Crystal & Symmetry & Method & Result \\
\hline
Cu$_{3}$Ag & P6$_{3}$/mmc & MACE-MPA-0 (machine-learned potential) & bulk modulus K 115 GPa \\
Mg$_{3}$ZnSe$_{4}$ & P$\bar{4}$3m & r2SCAN+rVV10 & Pugh's ductility index (B/G) 2.83; longitudinal speed of sound 4.62 km s⁻¹; transverse elastic wave velocity v$_{t}$ 2.26 km s⁻¹; mean sound velocity v$_{m}$ 2.54 km s⁻¹; T$_{D}$ 258 K; minimum lattice thermal conductivity 0.59 W/(m K) \\